Ruddlesden-Popper SrLa2Al2O7 in I4/mmm, Al on La's site | r2SCAN with HSE06 band edges | no. of unpaired electrons for defect charge +1: 1 | no. of unpaired electrons for defect charge 0: 0.00
Cu1 S1 Te1 Y1 in P21/c, monoclinic, zirconium-on-yttrium substitution | r2SCAN with HSE06 band edges | no. of unpaired electrons for defect charge +1: 0.00 | no. of unpaired electrons for defect charge 0: 1
clinopyroxene zinc metasilicate, aluminum-on-silicon substitution | r2SCAN with HSE06 band edges (remark: further charges may be stable) | no. of unpaired electrons for defect charge 0: 1 | no. of unpaired electrons for defect charge -1: 0.00
beta-cadmium diphosphide, vacant cadmium site | r2SCAN with HSE06 band edges (remark: further charges may be stable) | no. of unpaired electrons for defect charge +1: 1 | no. of unpaired electrons for defect charge -1: 1 | no. of unpaired electrons for defect charge -2: 0.00
Ba2 Se2 Te1 in I4/mmm, tetragonal, bromine-on-selenium substitution | r2SCAN+rVV10 with HSE06 band edges | no. of unpaired electrons for defect charge +1: 0.00 | no. of unpaired electrons for defect charge 0: 1 | no. of unpaired electrons for defect charge -1: 0.00
platinum dioxide in P63mc, hexagonal, fluorine-on-oxygen substitution, 2a (0, 0, 0.11) | r2SCAN+rVV10 with HSE06 band edges | no. of unpaired electrons for defect charge +1: 0.00 | no. of unpaired electrons for defect charge 0: 1 | no. of unpaired electrons for defect charge -1: 0.00
La1 Mg1 O6 Sr1 Ta1 in Pc, monoclinic, aluminum-on-magnesium substitution | r2SCAN with HSE06 band edges (remark: further charges may be stable) | no. of unpaired electrons for defect charge +1: 0.00 | no. of unpaired electrons for defect charge 0: 1
Mg3 Te4 Zn1 in P-43m, cubic, vacant magnesium site | r2SCAN+rVV10 with HSE06 band edges (remark: further charges may be stable) | no. of unpaired electrons for defect charge +3: 1 | no. of unpaired electrons for defect charge +2: 0.00 | no. of unpaired electrons for defect charge 0: 0.00 | no. of unpaired electrons for defect charge -1: 1 | no. of unpaired electrons for defect charge -2: 0.00
chalcopyrite ZnSnP2 in I-42d, Mn on Sn's site | r2SCAN with HSE06 band edges | no. of unpaired electrons for defect charge +1: 2 | no. of unpaired electrons for defect charge 0: 3 | no. of unpaired electrons for defect charge -1: 4 | no. of unpaired electrons for defect charge -2: 5
CdZn3Se4 in Amm2, Cr on Zn's site, site 4e at 0.5 0.25 0.25 | r2SCAN+rVV10 with HSE06 band edges | no. of unpaired electrons for defect charge +1: 3 | no. of unpaired electrons for defect charge 0: 4 | no. of unpaired electrons for defect charge -1: 5
2H-copper indium oxide in P63/mmc, hexagonal, chromium-on-copper substitution | r2SCAN with HSE06 band edges | no. of unpaired electrons for defect charge +1: 4 | no. of unpaired electrons for defect charge 0: 5
Al7 In1 N8 in Cm, monoclinic, native aluminum interstitial | r2SCAN with HSE06 band edges | no. of unpaired electrons for defect charge +3: 0.00 | no. of unpaired electrons for defect charge +2: 1 | no. of unpaired electrons for defect charge +1: 0.00
B2 Cs1 Nb1 O6 in Pmn21, orthorhombic, tungsten-on-niobium substitution | r2SCAN with HSE06 band edges | no. of unpaired electrons for defect charge +1: 0.00 | no. of unpaired electrons for defect charge 0: 1 | no. of unpaired electrons for defect charge -1: 2
As2 Ge1 K2 in Ibam, orthorhombic, nickel-on-germanium substitution | r2SCAN+rVV10 with HSE06 band edges | no. of unpaired electrons for defect charge +1: 1 | no. of unpaired electrons for defect charge 0: 0.00 | no. of unpaired electrons for defect charge -1: 1 | no. of unpaired electrons for defect charge -2: 2
F7 K1 Sc2 in Cmmm, orthorhombic, native fluorine interstitial | r2SCAN with HSE06 band edges | no. of unpaired electrons for defect charge +1: 0.00 | no. of unpaired electrons for defect charge 0: 1 | no. of unpaired electrons for defect charge -1: 0.00
Ge4SeS3 in P-1, interstitial S | r2SCAN+rVV10 with HSE06 band edges (remark: further charges may be stable) | no. of unpaired electrons for defect charge +2: 0.00 | no. of unpaired electrons for defect charge +1: 1 | no. of unpaired electrons for defect charge 0: 0.00 | no. of unpaired electrons for defect charge -2: 0.00
PdGeSeS2 in C2/m, F on Se's site | r2SCAN+rVV10 with HSE06 band edges | no. of unpaired electrons for defect charge +1: 0.00 | no. of unpaired electrons for defect charge 0: 1 | no. of unpaired electrons for defect charge -1: 0.00
sulvanite-type copper tantalum sulfide in P-43m, cubic, copper-on-tantalum antisite | r2SCAN with HSE06 band edges | no. of unpaired electrons for defect charge +1: 1 | no. of unpaired electrons for defect charge 0: 2 | no. of unpaired electrons for defect charge -1: 3 | no. of unpaired electrons for defect charge -2: 2
S4 Se1 Sr5 in C2/m, monoclinic, lithium-on-strontium substitution, 4i Wyckoff site with reduced coordinates (0.4, 0, 0.6) | r2SCAN+rVV10 with HSE06 band edges | no. of unpaired electrons for defect charge +2: 1 | no. of unpaired electrons for defect charge +1: 0.00 | no. of unpaired electrons for defect charge 0: 1 | no. of unpaired electrons for defect charge -1: 0.00
Y3Au3Bi4 in I-43d, Sn on Bi's site | r2SCAN+rVV10 with HSE06 band edges | no. of unpaired electrons for defect charge 0: 1 | no. of unpaired electrons for defect charge -1: 0.00
Mg2 Na14 Te9 in P-3, trigonal, lithium-on-magnesium substitution | r2SCAN+rVV10 with HSE06 band edges (remark: further charges may be stable) | no. of unpaired electrons for defect charge 0: 1 | no. of unpaired electrons for defect charge -1: 0.00
Ca2 Sr1 Te3 in Immm, orthorhombic, vacant strontium site | r2SCAN+rVV10 with HSE06 band edges | no. of unpaired electrons for defect charge -1: 1 | no. of unpaired electrons for defect charge -2: 0.00
tricadmium silicate in P4/nmm, tetragonal, chromium-on-cadmium substitution, Wyckoff position 2c at (0.25, 0.25, 0.46) | r2SCAN with HSE06 band edges (remark: further charges may be stable) | no. of unpaired electrons for defect charge +3: 1 | no. of unpaired electrons for defect charge +2: 2 | no. of unpaired electrons for defect charge +1: 3
strontium stannate in Cmcm, orthorhombic, vacant oxygen site, Wyckoff position 4c at (0, 0.93, 0.25) | r2SCAN with HSE06 band edges | no. of unpaired electrons for defect charge +2: 0.00 | no. of unpaired electrons for defect charge +1: 1 | no. of unpaired electrons for defect charge 0: 0.00